Within HSE06 with spin–orbit coupling, CB electrons in MoSb2O6 (space group P-1) is found to have a Seebeck coefficient at 600 K (doping 1e+18 per cm³) of -629 μV/K, a Seebeck coefficient at 600 K (doping 1e+19 per cm³) of -431 μV/K, a Seebeck coefficient at 600 K (doping 1e+20 per cm³) of -233 μV/K and a Seebeck coefficient at 600 K (doping 1e+21 per cm³) of -50 μV/K. Holes in SnSiF6 (space group Fm-3m) was studied in HSE06 with spin–orbit coupling, where its Seebeck coefficient at 600 K (doping 1e+18 per cm³) equals 807 μV/K, its Seebeck coefficient at 600 K (doping 1e+19 per cm³) equals 609 μV/K, its Seebeck coefficient at 600 K (doping 1e+20 per cm³) equals 410 μV/K and its Seebeck coefficient at 600 K (doping 1e+21 per cm³) equals 208 μV/K. CB electrons in Ge3Sb2O9 (space group P6_3/m) was studied in r2SCAN with spin–orbit coupling, where its Seebeck coefficient at 600 K (doping 1e+18 per cm³) equals -667 μV/K, its Seebeck coefficient at 600 K (doping 1e+19 per cm³) equals -468 μV/K, its Seebeck coefficient at 600 K (doping 1e+20 per cm³) equals -272 μV/K and its Seebeck coefficient at 600 K (doping 1e+21 per cm³) equals -91 μV/K. Within r2SCAN with spin–orbit coupling, hole transport in Sn5Se7 (space group C2/m) (remark: The undoped crystal's own electrons and holes change the coefficient by 10 μV/K or more up to 10²⁰ per cm³ at 300 K, up to 10²¹ at 600 K and up to 10²¹ at 900 K, and the second set's often at heavier doping and lower temperature too. Those values, of which some even have their sign reversed, hang on the overlap, and on giving electrons and holes the same relaxation time. r2SCAN can close a real gap. HSE06 gives these bands no gap) is found to have a Seebeck coefficient at 600 K (doping 1e+18 per cm³) of 0 μV/K, a Seebeck coefficient at 600 K (doping 1e+19 per cm³) of 1 μV/K, a Seebeck coefficient at 600 K (doping 1e+20 per cm³) of 6 μV/K and a Seebeck coefficient at 600 K (doping 1e+21 per cm³) of 25 μV/K. CB electrons in InSe3 (space group P1) was studied in r2SCAN with spin–orbit coupling (remark: The undoped crystal's own electrons and holes change the coefficient by 10 μV/K or more up to 10¹⁸ per cm³ at 900 K, and the second set's often at heavier doping and lower temperature too. Those values hang on the gap, and on giving electrons and holes the same relaxation time. r2SCAN usually makes a gap too narrow. HSE06 gives these bands a gap of 1.38 eV), where its Seebeck coefficient at 600 K (doping 1e+18 per cm³) equals -518 μV/K, its Seebeck coefficient at 600 K (doping 1e+19 per cm³) equals -325 μV/K, its Seebeck coefficient at 600 K (doping 1e+20 per cm³) equals -159 μV/K and its Seebeck coefficient at 600 K (doping 1e+21 per cm³) equals -41 μV/K. Within r2SCAN with spin–orbit coupling, CB electrons in InSb2S4F (space group C2/m) is found to have a Seebeck coefficient at 600 K (doping 1e+18 per cm³) of -524 μV/K, a Seebeck coefficient at 600 K (doping 1e+19 per cm³) of -328 μV/K, a Seebeck coefficient at 600 K (doping 1e+20 per cm³) of -150 μV/K and a Seebeck coefficient at 600 K (doping 1e+21 per cm³) of -54 μV/K. Within HSE06 with spin–orbit coupling, hole transport in Sc2Rh5GeB2 (space group P4/mbm) is found to have a Seebeck coefficient at 600 K (doping 1e+18 per cm³) of -21 μV/K, a Seebeck coefficient at 600 K (doping 1e+19 per cm³) of -21 μV/K, a Seebeck coefficient at 600 K (doping 1e+20 per cm³) of -21 μV/K and a Seebeck coefficient at 600 K (doping 1e+21 per cm³) of -21 μV/K. Hole transport in CsH2AsO4 (space group Fdd2) was studied in HSE06 with spin–orbit coupling (remark: The holes are so heavy that they may hop rather than move in bands, which the calculation assumes), where its Seebeck coefficient at 600 K (doping 1e+18 per cm³) equals 823 μV/K, its Seebeck coefficient at 600 K (doping 1e+19 per cm³) equals 624 μV/K, its Seebeck coefficient at 600 K (doping 1e+20 per cm³) equals 426 μV/K and its Seebeck coefficient at 600 K (doping 1e+21 per cm³) equals 228 μV/K. Electrons in MgO (space group Fm-3m) was studied in r2SCAN with spin–orbit coupling, where its Seebeck coefficient at 600 K (doping 1e+18 per cm³) equals -455 μV/K, its Seebeck coefficient at 600 K (doping 1e+19 per cm³) equals -261 μV/K and its Seebeck coefficient at 600 K (doping 1e+20 per cm³) equals -98 μV/K. Holes in BiScO3 (space group C2/c) was studied in HSE06 with spin–orbit coupling, where its Seebeck coefficient at 600 K (doping 1e+18 per cm³) equals 754 μV/K, its Seebeck coefficient at 600 K (doping 1e+19 per cm³) equals 556 μV/K, its Seebeck coefficient at 600 K (doping 1e+20 per cm³) equals 360 μV/K and its Seebeck coefficient at 600 K (doping 1e+21 per cm³) equals 183 μV/K. Within HSE06 with spin–orbit coupling, CB electrons in KLuS2 (space group R-3m) is found to have a Seebeck coefficient at 600 K (doping 1e+18 per cm³) of -621 μV/K, a Seebeck coefficient at 600 K (doping 1e+19 per cm³) of -423 μV/K, a Seebeck coefficient at 600 K (doping 1e+20 per cm³) of -231 μV/K and a Seebeck coefficient at 600 K (doping 1e+21 per cm³) of -81 μV/K. Within r2SCAN with spin–orbit coupling, holes in Ba2SrWO6 (space group R-3) is found to have a Seebeck coefficient at 600 K (doping 1e+18 per cm³) of 851 μV/K, a Seebeck coefficient at 600 K (doping 1e+19 per cm³) of 653 μV/K, a Seebeck coefficient at 600 K (doping 1e+20 per cm³) of 454 μV/K and a Seebeck coefficient at 600 K (doping 1e+21 per cm³) of 254 μV/K. Within HSE06 with spin–orbit coupling, electrons in Ba3LaScS6 (space group R-3c) is found to have a Seebeck coefficient at 600 K (doping 1e+18 per cm³) of -709 μV/K, a Seebeck coefficient at 600 K (doping 1e+19 per cm³) of -510 μV/K, a Seebeck coefficient at 600 K (doping 1e+20 per cm³) of -311 μV/K and a Seebeck coefficient at 600 K (doping 1e+21 per cm³) of -101 μV/K. CB electrons in CdC4N2H4Cl2 (space group C2/m) was studied in HSE06 with spin–orbit coupling, where its Seebeck coefficient at 600 K (doping 1e+18 per cm³) equals -656 μV/K, its Seebeck coefficient at 600 K (doping 1e+19 per cm³) equals -458 μV/K, its Seebeck coefficient at 600 K (doping 1e+20 per cm³) equals -264 μV/K and its Seebeck coefficient at 600 K (doping 1e+21 per cm³) equals -93 μV/K. Within r2SCAN with spin–orbit coupling, holes in Ba5TeSe4 (space group Immm) is found to have a Seebeck coefficient at 600 K (doping 1e+18 per cm³) of 636 μV/K, a Seebeck coefficient at 600 K (doping 1e+19 per cm³) of 440 μV/K, a Seebeck coefficient at 600 K (doping 1e+20 per cm³) of 253 μV/K and a Seebeck coefficient at 600 K (doping 1e+21 per cm³) of 99 μV/K. Hole transport in La2ZnO4 (space group C2/m) was studied in HSE06 with spin–orbit coupling, where its Seebeck coefficient at 600 K (doping 1e+18 per cm³) equals 794 μV/K, its Seebeck coefficient at 600 K (doping 1e+19 per cm³) equals 596 μV/K, its Seebeck coefficient at 600 K (doping 1e+20 per cm³) equals 398 μV/K and its Seebeck coefficient at 600 K (doping 1e+21 per cm³) equals 203 μV/K. Within r2SCAN with spin–orbit coupling, hole transport in ZrCuSiAs-type LaZnAsO (space group P4/nmm) (remark: The undoped crystal's own electrons and holes change the coefficient by 10 μV/K or more up to 10¹⁸ per cm³ at 900 K, and the second set's often at heavier doping and lower temperature too. Those values hang on the gap, and on giving electrons and holes the same relaxation time. r2SCAN usually makes a gap too narrow. HSE06 gives these bands a gap of 1.21 eV) is found to have a Seebeck coefficient at 600 K (doping 1e+18 per cm³) of 594 μV/K, a Seebeck coefficient at 600 K (doping 1e+19 per cm³) of 399 μV/K, a Seebeck coefficient at 600 K (doping 1e+20 per cm³) of 220 μV/K and a Seebeck coefficient at 600 K (doping 1e+21 per cm³) of 80 μV/K. Within r2SCAN with spin–orbit coupling, hole transport in NaAsS2 (space group P2_1/c) is found to have a Seebeck coefficient at 600 K (doping 1e+18 per cm³) of 730 μV/K, a Seebeck coefficient at 600 K (doping 1e+19 per cm³) of 532 μV/K, a Seebeck coefficient at 600 K (doping 1e+20 per cm³) of 336 μV/K and a Seebeck coefficient at 600 K (doping 1e+21 per cm³) of 155 μV/K. Hole transport in AlTaS4 (space group P2/m) was studied in r2SCAN with spin–orbit coupling (remark: The undoped crystal's own electrons and holes change the coefficient by 10 μV/K or more up to 10¹⁸ per cm³ at 300 K, up to 10²⁰ at 600 K and up to 10²⁰ at 900 K, and the second set's often at heavier doping and lower temperature too. Those values, of which some even have their sign reversed, hang on the gap, and on giving electrons and holes the same relaxation time. r2SCAN usually makes a gap too narrow. HSE06 gives these bands a gap of 0.55 eV), where its Seebeck coefficient at 600 K (doping 1e+18 per cm³) equals -108 μV/K, its Seebeck coefficient at 600 K (doping 1e+19 per cm³) equals 7 μV/K, its Seebeck coefficient at 600 K (doping 1e+20 per cm³) equals 234 μV/K and its Seebeck coefficient at 600 K (doping 1e+21 per cm³) equals 113 μV/K. Within HSE06 with spin–orbit coupling, hole transport in Cu3PS4 (space group Pmn2_1) is found to have a Seebeck coefficient at 600 K (doping 1e+18 per cm³) of 656 μV/K, a Seebeck coefficient at 600 K (doping 1e+19 per cm³) of 459 μV/K, a Seebeck coefficient at 600 K (doping 1e+20 per cm³) of 271 μV/K and a Seebeck coefficient at 600 K (doping 1e+21 per cm³) of 125 μV/K. Hole transport in La6WO12 (space group R-3) was studied in HSE06 with spin–orbit coupling (remark: The holes are so heavy that they may hop rather than move in bands, which the calculation assumes), where its Seebeck coefficient at 600 K (doping 1e+18 per cm³) equals 827 μV/K, its Seebeck coefficient at 600 K (doping 1e+19 per cm³) equals 628 μV/K, its Seebeck coefficient at 600 K (doping 1e+20 per cm³) equals 430 μV/K and its Seebeck coefficient at 600 K (doping 1e+21 per cm³) equals 230 μV/K. Within r2SCAN with spin–orbit coupling, hole transport in HgBeTe2 (space group I-42d) is found to have a Seebeck coefficient at 600 K (doping 1e+18 per cm³) of 542 μV/K, a Seebeck coefficient at 600 K (doping 1e+19 per cm³) of 346 μV/K, a Seebeck coefficient at 600 K (doping 1e+20 per cm³) of 167 μV/K and a Seebeck coefficient at 600 K (doping 1e+21 per cm³) of 59 μV/K. Hole transport in Rb2(H3PO4)(SeO4) (space group Pc) was studied in HSE06 with spin–orbit coupling (remark: The holes are so heavy that they may hop rather than move in bands, which the calculation assumes), where its Seebeck coefficient at 600 K (doping 1e+18 per cm³) equals 792 μV/K, its Seebeck coefficient at 600 K (doping 1e+19 per cm³) equals 593 μV/K, its Seebeck coefficient at 600 K (doping 1e+20 per cm³) equals 395 μV/K and its Seebeck coefficient at 600 K (doping 1e+21 per cm³) equals 195 μV/K. Hole transport in SrYCuTeS2 (space group Cmcm) was studied in HSE06 with spin–orbit coupling, where its Seebeck coefficient at 600 K (doping 1e+18 per cm³) equals 583 μV/K, its Seebeck coefficient at 600 K (doping 1e+19 per cm³) equals 385 μV/K, its Seebeck coefficient at 600 K (doping 1e+20 per cm³) equals 189 μV/K and its Seebeck coefficient at 600 K (doping 1e+21 per cm³) equals 38 μV/K.